Simulation summary

formula & symmetry & system & functional & remark & result \\
\hline
ordered Sr0.5Ca1.5Ge & Pmc2_1 & hole-type charge carriers & r2SCAN with spin–orbit coupling & The undoped crystal's own electrons and holes change the coefficient by 10 μV/K or more up to 10¹⁸ per cm³ at 600 K and up to 10¹⁹ at 900 K, and the second set's often at heavier doping and lower temperature too. Those values, of which some even have their sign reversed, hang on the gap, and on giving electrons and holes the same relaxation time. r2SCAN usually makes a gap too narrow. HSE06 gives these bands a gap of 0.81 eV & largest ratio of power factor to scattering time at 300 K 6.6 ×10¹⁰ W/(m K² s); largest ratio of power factor to scattering time at 600 K 16 ×10¹⁰ W/(m K² s); largest ratio of power factor to scattering time at 900 K 23 ×10¹⁰ W/(m K² s) \\
S8Sn2Zr3 & C2/m & conduction-band electrons & r2SCAN with spin–orbit coupling & The undoped crystal's own electrons and holes change the coefficient by 10 μV/K or more up to 10¹⁸ per cm³ at 600 K and up to 10¹⁹ at 900 K, and the second set's often at heavier doping and lower temperature too. Those values hang on the gap, and on giving electrons and holes the same relaxation time. r2SCAN usually makes a gap too narrow. HSE06 gives these bands a gap of 1.03 eV & maximum S²σ/τ at 300 K for abs(S) ≥ 100 μV/K 5.9 ×10¹⁰ W/(m K² s) \\
AgF4LiO4V2 & P2/c & conduction-band electrons & r2SCAN with spin–orbit coupling & The electrons are so heavy that they may hop rather than move in bands, which the calculation assumes & largest ratio of power factor to scattering time at 300 K 8.1 ×10¹⁰ W/(m K² s); largest ratio of power factor to scattering time at 600 K 7.3 ×10¹⁰ W/(m K² s); largest ratio of power factor to scattering time at 900 K 6.1 ×10¹⁰ W/(m K² s) \\
MgO5Ti2 & C2/c & conduction-band electrons & HSE06 with spin–orbit coupling & - & largest ratio of power factor to scattering time at 300 K 15 ×10¹⁰ W/(m K² s); largest ratio of power factor to scattering time at 600 K 30 ×10¹⁰ W/(m K² s); largest ratio of power factor to scattering time at 900 K 35 ×10¹⁰ W/(m K² s) \\